We ran optB88-vdW on Be [P63/mmc] (+2.4% uniaxial strain along [0001], other dimensions held) and found that its bulk resistivity × MFP, c direction is 28.18 10⁻¹⁶ Ω m² and its longitudinal stress in uniaxial tension (+) or compression (−) is 8.444 GPa.

We ran r2SCAN on CsCl-type MgPd [Pm-3m] (+2% biaxial strain in the (001) plane) and found that its bulk resistivity × MFP, c direction is 15.46 10⁻¹⁶ Ω m² and its mean in-plane stress (negative in compression) is 0.325 GPa.

When Ni2C [I4/mcm, No. 140] (fixed Ni2B cell) is calculated with PBEsol, the bulk resistivity × MFP, c direction is 20.14 10⁻¹⁶ Ω m².

We ran PBE on β-PdCu (+2.4% (001) biaxial strain) and found that its bulk resistivity × MFP, c direction is 9.570 10⁻¹⁶ Ω m², its strain energy E_s is 4.226 meV per atom and its mean in-plane stress (negative in compression) is 1.922 GPa.